Simulation summary

* Mg5 Se1 Te4 in P3m1, P substituting for Se: r2SCAN+rVV10, against HSE06's band edges acceptor ionization energy ΔEA from the valence band edge 0.85 eV, distance of the deepest charge transition level from the closer band edge 0.85 eV
* Zn2SiO4 in R-3, Ga on Si's site: r2SCAN, against HSE06's band edges acceptor ionization energy ΔEA from the valence band edge 1.88 eV, distance of the deepest charge transition level from the closer band edge 1.88 eV, peak emission energy Eem of the defect 1.95 eV, classical carrier capture barrier ΔEb 0.95 eV
* Sb2 Si1 Te4 in R-3m, C at an interstitial site: a hydrogen-like model (on r2SCAN+rVV10's band mass) (remark: a hydrogen-like estimate) acceptor ionization energy ΔEA from the valence band edge 0.00 eV, distance of the deepest charge transition level from the closer band edge 0.00 eV
* Mg1 Te5 Zn4 in P3m1, Bi substituting for Te: r2SCAN+rVV10, against HSE06's band edges acceptor ionization energy ΔEA from the valence band edge 0.79 eV, distance of the deepest charge transition level from the closer band edge 0.79 eV, peak emission energy Eem of the defect 1.14 eV, classical carrier capture barrier ΔEb 0.89 eV